[optPBE-vdW] NiSi₂P₃ in Imm2, no. 44: N(E) within ~0.2 eV of EF = 0.242 states/eV per atom
[r2SCAN meta-GGA] La₅Ag₄Sn in P4/mmm, no. 123, [110]–[001] shear strain: +2.25%: N(E) within ~0.2 eV of EF = 0.895 states/eV per atom, total energy per atom referenced to zero strain = 0.895 meV per atom, τ = 0.448 GPa